- MgHf(BO$_{3}$)$_{2}$ (space group R$\bar{3}$): BSE on r2SCAN B K-edge linear dichroism 25.90 Mb